Calculations on InNTiZr (P63mc) with HSE06 yield a volume of the unit cell of 125.4 Å³ and a number of atoms in the cell of 8. Calculations on Ba8Ca8GdMo7O48Sr7Ta (P1) with r²SCAN yield a volume of the unit cell of 1144 Å³ and a number of formula units Z of 1. Calculations on CsSSeTi (Pmm2) with LDA yield a volume of the unit cell of 124.8 Å³, a number of formula units Z of 1 and a volume per atom of 31.20 Å³. Calculations on BiCsTeTi2 (I4mm) with r²SCAN yield a volume of the unit cell of 329.6 Å³ and a number of formula units Z of 2. With SCAN+rVV10, we obtain for Al4AsS3 (I4/mmm) a volume of the unit cell of 274.2 Å³, a number of atoms in the cell of 16 and a volume per atom of 17.14 Å³. With rVV10, we obtain for HfPt2S2Se4 (C2/m) a volume of the unit cell of 408.0 Å³, a number of formula units Z of 2 and a volume per atom of 22.67 Å³. Calculations on CaFeH3 (Pm-3m) with PBE yield a volume of the unit cell (5 atoms) of 44.01 Å³. Calculations on indium sulfide (R-3c) with PBE yield a volume of the unit cell (hexagonal axes, 30 atoms) of 687.6 Å³. With HSE06, we obtain for AuF5Mg (P-1) a volume of the unit cell of 100.4 Å³, a number of formula units Z of 1 and a volume per atom of 14.34 Å³. With r²SCAN+D3(BJ), we obtain for tin diselenide (R-3m) a volume of the unit cell (hexagonal axes, Z = 3) of 240.5 Å³ and a volume per atom of 26.72 Å³. With r²SCAN, we obtain for Cu47Ge6Pd (P1) a volume of the unit cell (54 atoms) of 642.6 Å³. Calculations on Co(AsF6)F2 (P-1) with r²SCAN+U yield a volume of the unit cell of 127.5 Å³ and a number of formula units Z of 1.